Simulation summary

Within r2SCAN+rVV10, K2TcI4Cl2 (C2/m) is found to have a chlorine electric field gradient (Vzz) of 14.0 ×10²¹ V/m², a ηQ(Cl) of 0.00, a Cl quadrupolar coupling magnitude of 27.7 MHz and a highest nuclear quadrupole resonance frequency of chlorine of 13.8 MHz. Sb2SeS2 (R-3m) was studied in r2SCAN+rVV10, where its sulfur electric field gradient (Vzz) equals -4.04 ×10²¹ V/m², its ηQ(S) equals 0.00, its S quadrupolar coupling magnitude equals 6.79 MHz and its highest nuclear quadrupole resonance frequency of sulfur equals 3.39 MHz. Within r2SCAN, Lu3Rh9Sn3Si2 (P-62m) is found to have a silicon electric field gradient (Vzz) of -2.28 ×10²¹ V/m² and a ηQ(Si) of 0.00. Nb3Cu3C (Fd-3m) was studied in r2SCAN, where its niobium electric field gradient (Vzz) equals -14.3 ×10²¹ V/m², its ηQ(Nb) equals 0.07, its Nb quadrupolar coupling magnitude equals 111 MHz, its highest nuclear quadrupole resonance frequency of niobium equals 18.5 MHz, its carbon electric field gradient (Vzz) equals -0.06 ×10²¹ V/m² and its ηQ(C) equals 0.00. Sr3GaO (Pm-3m) was studied in r2SCAN+rVV10, where its strontium electric field gradient (Vzz) equals -9.26 ×10²¹ V/m², its ηQ(Sr) equals 0.00, its Sr quadrupolar coupling magnitude equals 68.3 MHz, its highest nuclear quadrupole resonance frequency of strontium equals 11.4 MHz, its gallium electric field gradient (Vzz) equals 3.49 ×10²¹ V/m² and its ηQ(Ga) equals 0.00. Ti4GaC2Bi (P-6m2) was studied in r2SCAN, where its bismuth electric field gradient (Vzz) equals -58.1 ×10²¹ V/m², its ηQ(Bi) equals 0.00, its Bi quadrupolar coupling magnitude equals 593 MHz and its highest nuclear quadrupole resonance frequency of bismuth equals 98.8 MHz. Y3Ir2PdSn3 (P-62m) was studied in r2SCAN, where its tin electric field gradient (Vzz) equals -11.9 ×10²¹ V/m² and its ηQ(Sn) equals 0.11. FeIr6Zn (P4/mmm) was studied in r2SCAN, where its iron electric field gradient (Vzz) equals -0.67 ×10²¹ V/m², its ηQ(Fe) equals 0.03, its zinc electric field gradient (Vzz) equals 0.72 ×10²¹ V/m², its ηQ(Zn) equals 0.22, its Zn quadrupolar coupling magnitude equals 2.12 MHz and its highest nuclear quadrupole resonance frequency of zinc equals 0.629 MHz. Within r2SCAN+rVV10, C17H15NO3 (P-1) is found to have a nitrogen electric field gradient (Vzz) of 4.31 ×10²¹ V/m², a ηQ(N) of 0.44, a N quadrupolar coupling magnitude of 2.13 MHz and a highest nuclear quadrupole resonance frequency of nitrogen of 1.83 MHz. YbIrSn (P-62m) was studied in r2SCAN, where its tin electric field gradient (Vzz) equals -1.61 ×10²¹ V/m² and its ηQ(Sn) equals 0.60. Y3MgCo (P-1) was studied in r2SCAN, where its magnesium electric field gradient (Vzz) equals 0.47 ×10²¹ V/m², its ηQ(Mg) equals 0.71, its Mg quadrupolar coupling magnitude equals 2.26 MHz, its highest nuclear quadrupole resonance frequency of magnesium equals 0.628 MHz, its cobalt electric field gradient (Vzz) equals -1.72 ×10²¹ V/m² and its ηQ(Co) equals 0.56. Within r2SCAN+rVV10, Na2PbGeBr6 (R3) is found to have a lead electric field gradient (Vzz) of 0.94 ×10²¹ V/m², a ηQ(Pb) of 0.00, a germanium electric field gradient (Vzz) of -0.15 ×10²¹ V/m², a ηQ(Ge) of 0.00, a Ge quadrupolar coupling magnitude of 0.713 MHz and a highest nuclear quadrupole resonance frequency of germanium of 0.119 MHz. Yb2Tl (Pnma) was studied in r2SCAN, where its thallium electric field gradient (Vzz) equals 17.0 ×10²¹ V/m² and its ηQ(Tl) equals 0.79. Within r2SCAN+rVV10, Tl2SiS3 (P-1) is found to have a silicon electric field gradient (Vzz) of -2.71 ×10²¹ V/m² and a ηQ(Si) of 0.88. Within r2SCAN+rVV10, C2H10CdCl4N2 (P21/c) is found to have a carbon electric field gradient (Vzz) of 3.67 ×10²¹ V/m² and a ηQ(C) of 0.41. Ca8Rh2Zn (Cm) was studied in r2SCAN, where its rhodium electric field gradient (Vzz) equals -4.44 ×10²¹ V/m², its ηQ(Rh) equals 0.18, its zinc electric field gradient (Vzz) equals -1.83 ×10²¹ V/m², its ηQ(Zn) equals 0.64, its Zn quadrupolar coupling magnitude equals 5.41 MHz and its highest nuclear quadrupole resonance frequency of zinc equals 1.52 MHz. Pd5ZnSb (P4/mmm) was studied in r2SCAN, where its zinc electric field gradient (Vzz) equals -0.42 ×10²¹ V/m², its ηQ(Zn) equals 0.00, its Zn quadrupolar coupling magnitude equals 1.23 MHz, its highest nuclear quadrupole resonance frequency of zinc equals 0.370 MHz, its antimony electric field gradient (Vzz) equals -6.13 ×10²¹ V/m² and its ηQ(Sb) equals 0.00. Sc4RhPt2Zn (R-3m) was studied in r2SCAN, where its zinc electric field gradient (Vzz) equals -0.03 ×10²¹ V/m². Sr2Pd3AuGe4 (P-4m2) was studied in r2SCAN, where its strontium electric field gradient (Vzz) equals 1.02 ×10²¹ V/m², its ηQ(Sr) equals 0.19, its Sr quadrupolar coupling magnitude equals 7.55 MHz and its highest nuclear quadrupole resonance frequency of strontium equals 1.25 MHz. C4H16Cl6N2Sn (Pnnm) was studied in r2SCAN+rVV10, where its nitrogen electric field gradient (Vzz) equals 1.45 ×10²¹ V/m², its ηQ(N) equals 1, its N quadrupolar coupling magnitude equals 0.717 MHz, its highest nuclear quadrupole resonance frequency of nitrogen equals 0.717 MHz, its tin electric field gradient (Vzz) equals 0.45 ×10²¹ V/m² and its ηQ(Sn) equals 0.36. Within r2SCAN, Y4Ta2Ge3C3 (C2/c) is found to have a tantalum electric field gradient (Vzz) of 12.9 ×10²¹ V/m², a ηQ(Ta) of 0.21, a Ta quadrupolar coupling magnitude of 991 MHz and a highest nuclear quadrupole resonance frequency of tantalum of 211 MHz. LaCeI5 (P2_1/m) was studied in r2SCAN+rVV10, where its lanthanum electric field gradient (Vzz) equals -4.34 ×10²¹ V/m², its ηQ(La) equals 0.47, its La quadrupolar coupling magnitude equals 21.6 MHz and its highest nuclear quadrupole resonance frequency of lanthanum equals 4.52 MHz. Within r2SCAN, VRhPdAu (P4mm) is found to have a palladium electric field gradient (Vzz) of 2.74 ×10²¹ V/m², a ηQ(Pd) of 0.00, a Pd quadrupolar coupling magnitude of 43.6 MHz and a highest nuclear quadrupole resonance frequency of palladium of 13.1 MHz. Within r2SCAN, Cs2Rb3KF6 (C2/m) is found to have a cesium electric field gradient (Vzz) of 2.32 ×10²¹ V/m², a ηQ(Cs) of 0.90, a Cs quadrupolar coupling magnitude of 0.192 MHz, a highest nuclear quadrupole resonance frequency of cesium of 0.038 MHz, a potassium electric field gradient (Vzz) of 0.82 ×10²¹ V/m² and a ηQ(K) of 0.49.